DFT results

With r2SCAN, we obtain for BaAg<sub>4</sub>S<sub>3</sub> [Cmcm] a volume of the conventional unit cell (Z = 4) of 709.4 Å³.
With HSE06, we obtain for AuCu [Pmmn] (remark: doubtful: it relaxed to a cell whose proportions differ from the given one's by over 8%) a unit cell volume of 59.87 Å³ and a number of formula units Z of 2.
With HSE06, we obtain for MgIn<sub>2</sub>SnN<sub>4</sub> [I-42m] a unit-cell volume of 234.8 Å³ and a number of atoms in the cell of 16.
With MACE-MPA-0 (machine-learned potential), we obtain for GdBi<sub>2</sub>O<sub>4</sub>Cl [P4/mmm] a conventional cell volume of 140.9 Å³, a number of formula units Z of 1 and a volume per atom of 17.61 Å³.
With PBE+D3(BJ), we obtain for Na4MgTe2Cl2 [I4/mmm] a unit cell volume of 454.3 Å³ and a number of formula units Z of 2.
Calculations on RuCo [Pm] with PBEsol yield a unit cell volume (8 atoms) of 95.18 Å³ and a volume per atom of 11.90 Å³.
With HSE06, we obtain for CuPTe3 [Cmc21, orthorhombic] a cell volume (20 atoms) of 531.3 Å³ and a volume per atom of 26.57 Å³.
With r2SCAN0, we obtain for Zr<sub>5</sub>Ge<sub>3</sub> [P6<sub>3</sub>/mcm] a unit cell volume (16 atoms) of 313.8 Å³.
Calculations on Pt<sub>2</sub>Si<sub>3</sub> [P6<sub>3</sub>/mmc] with PBEsol yield a unit-cell volume of 158.0 Å³ and a number of atoms in the cell of 10.
With BEEF-vdW, we obtain for Nb<sub>2</sub>Mn<sub>4</sub>GeSi [P4/mmm] a cell volume V of 105.2 Å³ and a number of formula units Z of 1.
With PBEsol, we obtain for Co<sub>3</sub>NiCu<sub>3</sub>Zn [P-6m2] a volume of the conventional unit cell (8 atoms) of 88.73 Å³.
With PET-OMat-S (machine-learned potential), we obtain for HgZnSe<sub>2</sub> [Ima2] a conventional cell volume of 865.7 Å³ and a number of formula units Z of 8.
With r2SCAN+rVV10, we obtain for hafnium pentatelluride [Cmcm] a conventional cell volume of 807.6 Å³ and a number of atoms in the cell of 24.
Calculations on Mg2PI [R3m] with SevenNet-l3i5 (machine-learned potential) yield a volume of the conventional unit cell (hexagonal axes) of 358.4 Å³ and a number of atoms in the cell of 12.
Calculations on ZnLa2MnO6 [R-3] with r2SCAN yield a cell volume (hexagonal axes) of 353.5 Å³ and a number of atoms in the cell of 30.
Calculations on Ag<sub>2</sub>BeSiTe<sub>4</sub> [I-4] with r2SCAN yield a conventional cell volume (16 atoms) of 449.4 Å³ and a volume per atom of 28.09 Å³.
With HSE06, we obtain for Nb2AlC [Cm] a cell volume of 114.9 Å³, a number of atoms in the cell of 8 and a volume per atom of 14.36 Å³.
Calculations on Hf<sub>2</sub>Ti<sub>4</sub>Al<sub>3</sub>C<sub>3</sub> [C2/c] with r2SCAN yield a cell volume (Z = 4) of 696.5 Å³.
Calculations on InGa5Se5S [Cm] with r2SCAN+D3(BJ) yield a cell volume (Z = 2) of 595.6 Å³.
Calculations on Ti<sub>5</sub>Zn<sub>4</sub>Ga [P4/mmm] with PBEsol yield a cell volume of 148.7 Å³ and a number of formula units Z of 1.
With LDA, we obtain for zinc indium telluride [I-4] a unit cell volume (Z = 2) of 444.1 Å³ and a volume per atom of 31.72 Å³.
Calculations on MgCd<sub>3</sub>O<sub>4</sub> [P-43m] with r2SCAN yield a volume of the conventional unit cell of 120.4 Å³ and a number of formula units Z of 1.
With r2SCAN, we obtain for PdAu<sub>6</sub>Zn<sub>5</sub> [Cmmm] a volume of the conventional unit cell (Z = 2) of 379.2 Å³.
Calculations on ZnHfF<sub>6</sub> [R-3] with PBE yield a volume of the conventional unit cell (hexagonal axes, 24 atoms) of 400.6 Å³ and a volume per atom of 16.69 Å³.
With r2SCAN, we obtain for Cs<sub>2</sub>Cu<sub>2</sub>TiSe<sub>4</sub> [P4<sub>2</sub>/mcm] a unit cell volume of 497.2 Å³ and a number of formula units Z of 2.
With r2SCAN, we obtain for lanthanum hexaboride [Pm-3m] a unit-cell volume (Z = 1) of 71.61 Å³.
With r2SCAN+rVV10, we obtain for RuF2I2 [Cmmm, orthorhombic] a conventional cell volume (Z = 2) of 229.8 Å³.
With optPBE-vdW, we obtain for Pt<sub>3</sub>Si [I4/mcm] a unit cell volume (16 atoms) of 244.8 Å³.
Calculations on Pb<sub>2</sub>ZrSnO<sub>6</sub> [Cm] with SevenNet-0+D3(BJ) (machine-learned potential) yield a unit cell volume (Z = 2) of 288.5 Å³.
With LDA, we obtain for BVO4 [Cmmm] a volume of the conventional unit cell (12 atoms) of 94.35 Å³.
With PBE, we obtain for Ca2FePtAs2 [Pmc21] a cell volume V of 254.3 Å³ and a number of atoms in the cell of 12.
With r2SCAN-L, we obtain for Al<sub>3</sub>GaPAsSb<sub>2</sub> [Amm2] a volume of the unit cell (16 atoms) of 403.3 Å³ and a volume per atom of 25.21 Å³.